With rev-vdW-DF2, we obtain for rubidium silver oxide (Rb₁₁Ag₃O₅) in R3m a V/N of 26.8 Å³ per atom.

Calculations on yttrium zirconium phosphide (Y₂ZrP₃) in I4/mmm ((001) in-plane biaxial strain of +1%) with r²SCAN+SOC yield a V/N of 21.6 Å³ per atom.

With MACE-MPA-0 (machine-learned potential), we obtain for intermetallic CoRu₈ in I4/mmm a V/N of 13.7 Å³ per atom.

Calculations on ordered GaTeI₀.₅Br₀.₅ in Cm with r²SCAN+rVV10 yield a V/N of 35.4 Å³ per atom.